{"compound": "Cu5Sc5O13", "space_group": "P1", "method": "DFT-r2SCAN", "hole effective mass at 20° from [111] [m_0]": 2.0, "hole effective mass at 17° from [10−1] [m_0]": 3.6, "hole effective mass at 21° from [1−11] [m_0]": 5.3}
{"compound": "LiBa4CuC2O10", "space_group": "I-42m", "system": "-0.75% uniaxial strain along [100]", "method": "PBEsol+DMFT", "largest local d moment surviving at long times in the paramagnet [μB]": 0.005, "largest instantaneous d-electron local moment [μB]": 0.809}